| formula | method | remark | intrinsic carrier concentration n_i at T = 300 K [cm⁻³] | intrinsic carrier concentration n_i at T = 600 K [cm⁻³] | intrinsic carrier concentration n_i at T = 900 K [cm⁻³] |
|---|---|---|---|---|---|
| stannite Cu2BeSnS4 | r2SCAN + SOC | The undoped crystal's own electrons and holes change the coefficient by 10 μV/K or more up to 10¹⁹ per cm³ at 600 K and up to 10²⁰ at 900 K, and the second set's often at heavier doping and lower temperature too. Those values, of which some even have their sign reversed, hang on the gap, and on giving electrons and holes the same relaxation time. r2SCAN usually makes a gap too narrow. HSE06 gives these bands a gap of 1.16 eV | 1.4e+16 | 1.5e+18 | 1.2e+19 |